Computed values

crystal & space group & theory & result \\
\hline
MnSc2PuO8 & Cmmm & r2SCAN & hole mass (along c) 1.2 m_e; hole mass (along a) 12 m_e \\
AgSO4·H2O & P-1 & r2SCAN & hole mass (at 6° from c) 9.5 m_e; hole mass (at 28° from the normal to the bc plane) 17 m_e; hole mass (at 32° from b) 28 m_e \\
Ge3AsP2 & C2/m & r2SCAN+rVV10 & hole mass (along a) 0.15 m_e; hole mass (along b) 0.88 m_e; hole mass (normal to the ab plane) 2.6 m_e \\
Ba2HOI & C2/m & r2SCAN+rVV10 & hole mass (along b) 1.9 m_e; hole mass (along a) 2.2 m_e \\
ordered RbI0.8Cl0.2 & Immm & r2SCAN+rVV10 & hole mass (along a) 1.7 m_e; hole mass (along b) 2.4 m_e; hole mass (along c) 13 m_e \\
C11H17ClO2 & P-1 & r2SCAN+rVV10 & hole mass (at 5° from [111]) 5.1 m_e; hole mass (at 16° from [11−1]) 8.3 m_e \\
SrV6O11 & P21/m & r2SCAN+U & hole mass (normal to the bc plane) 2.4 m_e; hole mass (along c) 5.3 m_e; hole mass (along b) 13 m_e \\
Rb3K3FeBr8 & C2/m & r2SCAN+U+rVV10 & hole mass (at 23° from [101]) 21 m_e; hole mass (at 11° from [10−1]) 45 m_e; hole mass (along b) 48 m_e \\
KGaI2 & Cm & r2SCAN+rVV10 & hole mass (along b) 0.36 m_e; hole mass (at 7° from a) 0.40 m_e; hole mass (at 7° from the normal to the ab plane) 0.47 m_e \\
CsGaO2 & Pbca & r2SCAN & hole mass (along b) 5.1 m_e; hole mass (along c) 8.8 m_e; hole mass (along a) 18 m_e \\
BaSrMnTe3 & Cmcm & r2SCAN+rVV10 & hole mass (along b) 1.5 m_e; hole mass (along a) 4.0 m_e; hole mass (along c) 5.2 m_e \\
LuBiO4 & C2/c & r2SCAN & hole mass (at 10° from c) 2.4 m_e; hole mass (at 10° from the normal to the bc plane) 3.2 m_e; hole mass (along b) 9.8 m_e \\